Simulation summary

GeOZr3 (Cmcm, orthorhombic) / DFT-r2SCAN / mean interband ε2 from 800 to 2500 nm: 35
intermetallic Pd4Ag3Au4 (Immm, orthorhombic) / DFT-r2SCAN / mean interband ε2 from 800 to 2500 nm: 28
intermetallic La2Rh3PdIn2 (P3m1, trigonal) / DFT-r2SCAN / mean interband ε2 from 800 to 2500 nm: 38
AsPSc4Te2 (P2/m, monoclinic) / DFT-r2SCAN / mean interband ε2 from 800 to 2500 nm: 4.4
intermetallic SrAu9In2 (R-3m, rhombohedral) / DFT-r2SCAN / mean interband ε2 from 800 to 2500 nm: 43
intermetallic Mn2Ni (I4_1/amd, tetragonal) / DFT-r2SCAN / mean interband ε2 from 800 to 2500 nm: 30
AsB2La3Rh9 (P-3m1, trigonal) / DFT-r2SCAN / mean interband ε2 from 800 to 2500 nm: 21
Al2Co2Fe2IrNi (P-4m2, tetragonal) / DFT-r2SCAN / mean interband ε2 from 800 to 2500 nm: 20
Zr3TlS (zirconium thallium sulfide) (Cmcm, orthorhombic) / DFT-r2SCAN / mean interband ε2 from 800 to 2500 nm: 31
intermetallic LaRhPt4 (Cmmm, orthorhombic) / DFT-r2SCAN / mean interband ε2 from 800 to 2500 nm: 52
ScRhSi3 (Cmmm) / DFT-r2SCAN / mean interband ε2 from 800 to 2500 nm: 26
TiTaGaC (P-6m2) / DFT-r2SCAN / mean interband ε2 from 800 to 2500 nm: 32
NbFeGe (niobium iron germanide) (P4/nmm, tetragonal) / DFT-r2SCAN / mean interband ε2 from 800 to 2500 nm: 43
La5Y3Se8 (lanthanum yttrium selenide) (R-3m, rhombohedral) / r2SCAN+rVV10 / mean interband ε2 from 800 to 2500 nm: 4.2
BaPt5Ge3 (barium platinum germanide) (Cmcm, orthorhombic) / DFT-r2SCAN / mean interband ε2 from 800 to 2500 nm: 31
LaIr (Pnma) / DFT-r2SCAN / mean interband ε2 from 800 to 2500 nm: 37